Computed values

ScNi5Sb (P4/mmm, tetragonal) by r²SCAN → Sc 3d partial density of states at the Fermi level per eV per Sc atom 0.063, Ni 3d partial density of states at the Fermi level per eV per Ni atom 0.16, Sb 5s partial density of states at the Fermi level per eV per Sb atom 0.014, Sb 5p partial density of states at the Fermi level per eV per Sb atom 0.24
RbHgF2 (Pm) by HSE → calculated direct band gap 4.12 eV, calculated Eg^SOC 3.11 eV, calculated lowest direct energy gap with spin–orbit effects 4.13 eV
Fr2NaDyI6 (Fm-3m, cubic) by r2SCAN+rVV10 (remark: 4f levels left out) → E_above_hull 3 meV per atom, theoretical density 5.19 g cm⁻³, formation energy per atom including spin-orbit coupling -1.650 eV/atom
LiGeNO (Pmmn, orthorhombic) by GW (G0W0@HSE06) → calculated electronic band gap 4.10 eV